{"formula": "TaO₂", "sg": "I4₁/amd, #141", "xc": "MACE-MPA-0 (machine-learned potential)", "unit cell volume [Å³]": 148.2, "number of formula units Z": 4}
{"formula": "beta′-AgZn", "xc": "MACE-MPA-0 (machine-learned potential)", "unit cell volume (Z = 1) [Å³]": 32.18, "volume per atom [Å³]": 16.09}
{"formula": "Pt₂Ge", "sg": "Pnma, #62", "xc": "PBEsol", "cell volume (12 atoms) [Å³]": 183.8}
{"formula": "TaV₂C₃", "sg": "P-6m2, #187", "xc": "PBEsol", "unit cell volume [Å³]": 135.7, "number of formula units Z": 2}
{"formula": "MoRu₂Al", "sg": "Fm-3m, #225", "xc": "r2SCAN", "volume of the unit cell (16 atoms) [Å³]": 224.8, "volume per atom [Å³]": 14.05}
{"formula": "CdZn5S6", "sg": "Cm", "xc": "PET-OMat-S (machine-learned potential)", "cell volume V (24 atoms) [Å³]": 507.2}
{"formula": "WTiS₂Se₂", "sg": "P3m1, #156", "xc": "GFN1-xTB (tight binding)", "unit cell volume (Z = 1) [Å³]": 107.0}
{"formula": "TiPtAl₂", "sg": "P4/mmm, #123", "xc": "MS-PBEl", "unit cell volume (Z = 1) [Å³]": 61.22}